Simulation summary

crystal; symmetry; case; observed; theory; E_vac − E_VBM [eV]
Cr2 Mn1 O4(100) surface; Fd3̄m; top layer half a layer of Mn, then 2 O, from the bulk band edges; -; HSE; 5.44
Cd1 Hg1 Te2(101̄2) surface; P3m1; top layer half a layer of Cd, then Te, from the bulk band edges; -; r2SCAN+rVV10; 5.46
C₈HN₄O₂Rb(001) surface; P2₁/c; top layer N, then C, from the bulk band edges; -; HSE; 7.02
orthorhombic-I ZrO₂(011) surface; -; top layer Zr, then 2 O, from the bulk band edges; -; HSE; 7.23
K1 O3 V1(010) surface; Pbcm; top layer O, then K, from the bulk band edges; -; HSE; 7.84
xenotime YPO4; I41/amd; (100) surface; -; r²SCAN; 7.54
Ba2MgO3; C2/c; (010) surface, ending in 2 Ba over 2 O, from the bulk band edges; -; HSE; 3.74
Al2 Se3(110) surface; Imm2; 10.9 Å thick film; -; GGA-PBEsol; 6.22
PbO; P63mc; sheet, 1 layer; -; DFT-LDA; 4.89
Cd1 S1(101̄4) surface; R3m; top layer Cd, then Cd and S, from the bulk band edges; Cd1 S1 (P63mc): surface ionisation energy 7.21 eV; r2SCAN+rVV10; 5.73
Cr1 F4 Mn1(100) surface; P2₁/c; top layer F, then Cr, from the bulk band edges; -; HSE; 5.13
Mg1 S4 Zn3(001) surface; Pm; top layer ZnS, then ZnS and ZnS, from the bulk band edges; -; HSE; 7.03
Cd1 Mg1 Se1 Te1(101̄4) surface; R3m; top layer Mg, then Se, from the bulk band edges; -; HSE; 5.50
Ag2 Ge1 S2 Te1(010) surface; Imm2; 11.9 Å thick film; -; GGA-PBEsol; 4.89
BaAg2SnSe4; I222; (010) surface, ending in 2 Se over BaAg2Sn, from the bulk band edges; -; r2SCAN+rVV10; 4.77
K2MgCl4; I4/mmm; (001) surface, ending in Cl over K, from the bulk band edges; -; r2SCAN+rVV10; 6.58